compound & space group & case & method & result \\
\hline
La$_{3}$Bi intermetallic & Pm-3m & - & r²SCAN+rVV10 & electronic DOS at the Fermi energy 1.22 per eV per atom \\
Pmn21 Cu2HgSiSe4(110) on R3m MoS2(0001) & - & - & r²SCAN+rVV10 with HSE06 band edges & valence band offset E$_{v}$(Cu$_{2}$HgSiSe$_{4}$) − E$_{v}$(MoS$_{2}$) 0.18 eV; conduction band offset E$_{c}$(Cu$_{2}$HgSiSe$_{4}$) − E$_{c}$(MoS$_{2}$) -0.19 eV \\
cadmium beryllium sulfide (CdBeS$_{2}$) & I-42d & - & r²SCAN & electronic dielectric constant 5.37; ionic part of the relative permittivity 3.54; optical index n 2.32; birefringence δ 0.086; electronic zero-frequency reflectivity R(0) 0.158; electronic polarizability volume 10.8 Å³ per formula unit \\
AlB2-type VB$_{2}$(10-11) surface & - & - & r²SCAN & specific surface energy 2.15 J/m^2 \\
tantalum aluminum boride (Ta$_{4}$AlB$_{10}$) & P6/mmm & - & r²SCAN & electronic DOS at the Fermi energy 0.22 per eV per atom \\
Sc$_{2}$NiGeSi(20-1) surface & C2/m & outermost layer Sc, subsurface Si & r²SCAN & surface relaxation Δz of the outer Sc atoms (relative to the slab center, outward positive) -0.19 Å \\
PdAuAl intermetallic & P-62m & - & r²SCAN & L* value 83; redness (a*) 0.00; CIELAB b* 0.00; chroma C* 1 \\
YAgAl$_{2}$ intermetallic & Cmcm & - & r²SCAN & average interband contribution to Im(ε) in the 800–2500 nm range 28 \\